Formula, Space group, System, Functional, Remark, Work function [eV]
Hf2 Pd1 Sb3(001) surface, P4̄m2, -, r2SCAN, -, 4.84
Co1 Fe3 Mn1(010) surface, Imm2, film 3.5 angstroms in thickness, HSEsol, -, 4.45
Ho1 In3(221) surface, Pm3̄m, -, r2SCAN, -, 3.92
MgRh6As4, P-6m2, "(11-20) surface, ending in Rh over RhAs", r2SCAN, -, 4.79
In2Te, P-3m1, (0001) surface, r2SCAN+rVV10, -, 3.81
Al1 Au1 Nb1(112̄0) surface, P6̄m2, film 6.6 angstroms in thickness, HSE12s, doubtful: the smearing may have much effect on the result, 4.74
Ni31 Si12(011̄2) surface, P321, spin polarization neglected, r2SCAN, -, 4.81
Fe2 Ni1(123̄1) surface, P3̄m1, -, r2SCAN, -, 4.21